First-principles data

crystal; space group; theory; remark; mixing enthalpy with respect to R3̄m CuAlO₂ and R3̄m CuAlS₂ [meV/atom]
Cu₂Al₂SO₃; No. 6; DFT-PBEsol; doubtful: the cell and its end members may not have kept one structure; 165.6